- TiSi₂(001) (Fddd) deposited on CaMg₂N₂(0001): r2SCAN+rVV10 (remark: this method failed a lab check: work of separation) work per unit area to separate the interface into two free surfaces 1.28 J m-2
- MoNbV₂ (space group P4/mmm), neutral Mo vacancy (Vac(Mo)), 32-atom cell: r²SCAN average outward displacement of the defect's nearest neighbors -0.048 Å, maximum atomic displacement in the host lattice 0.049 Å
- ordered ZnGeAs₀.₅P₁.₅ (space group C2), (111̄) slab, top layer ZnGeP₂, then ZnGeAsP, from the bulk band edges: r²SCAN E_vac − E_CBM 3.94 eV
- A-type O₃Y₂ (space group P3̄m1), +0.8% biaxial strain in the (0001) plane: PBEsol E_strained − E_unstrained 1.413 meV/atom, avg. in-plane stress (+ = tension) 2.284 GPa
- In₂N₇Sc₃Y₂ (space group R3m): HSE06 lowest Γ-point phonon frequency excluding acoustic modes (imaginary reported as negative) 65.41 cm^-1
- ScYZn (space group I4mm): r²SCAN imaginary part of the dielectric constant due to interband transitions at 0.5 eV 46, imaginary part of the dielectric constant due to interband transitions at 0.75 eV 41, imaginary part of the dielectric constant due to interband transitions at 1 eV 39, imaginary part of the dielectric constant due to interband transitions at 1.25 eV 29, imaginary part of the dielectric constant due to interband transitions at 1.5 eV 19, imaginary part of the dielectric constant due to interband transitions at 2 eV 16
- BaO₈S₂Zn (space group P3̄): HSE06 calculated band gap 7.30 eV
- AuCoPSr₂ (space group P4/mmm): r2SCAN-L formation energy from the elements -0.52 eV atom⁻¹
- Ag₁₀S₁₁Si₃ (space group P1̄), Cl at the S position (Cl(S)), site 2i at 0.47 0.5 0.16, in the growth that favours it most: r2SCAN with HSE06 band edges formation energy with the Fermi level at midgap 0.89 eV
- CaCuScSe₃ (space group P2₁/m): r²SCAN pressure coefficient of the band gap dE_g/dP -17.6 meV/GPa, calculated bandgap volume deformation potential α_V 1.00 eV, calculated slope of the minimum direct gap vs. ln(V/V_0) 0.40 eV, bulk modulus 56.9 GPa
- amorphous Co69Nb17Si14: r²SCAN (remark: a learned potential made the glass) phonon heat capacity C_v(100 K) in the harmonic approximation 0.216 J/(g K), phonon heat capacity C_v(150 K) in the harmonic approximation 0.296 J/(g K), phonon heat capacity C_v(200 K) in the harmonic approximation 0.338 J/(g K), phonon heat capacity C_v(250 K) in the harmonic approximation 0.362 J/(g K), phonon heat capacity C_v(300 K) in the harmonic approximation 0.376 J/(g K), phonon heat capacity C_v(400 K) in the harmonic approximation 0.391 J/(g K)
- PdGeTeO6 (space group P-31c): r²SCAN mean net atomic charge of Pd from Bader analysis 1.23 e, mean net atomic charge of Ge from Bader analysis 2.53 e, mean net atomic charge of Te from Bader analysis 3.41 e, mean net atomic charge of O from Bader analysis -1.20 e
- MoO₁₂Se₃Y₂ (space group P1̄), Mg at the Y position (Mg(Y)), site 2i at 0.27 0.36 0.49, in the growth that favours it most: r2SCAN with HSE06 band edges formation energy at the VBM for charge state +2 1.17 eV, formation energy at the VBM for charge state 0 1.95 eV, formation energy at the VBM for charge state -1 3.04 eV
- B₂Y₂Zn (space group Cmmm): r²SCAN magnetization M 0.11 μB per atom
- GaInO₄Zn (space group P2/m), Al-Al pair (Al(Ga)–Al(Ga)), an ordered alloy: PBE0 pair binding energy for (Al(Ga)–Al(Ga))⁰ formed from Al(Ga)⁰ + Al(Ga)⁰ (isolated defects minus complex) -0.01 eV
- Zr2CuSi4 (space group Cmcm): r²SCAN C44 117 GPa, C55 123 GPa, C66 117 GPa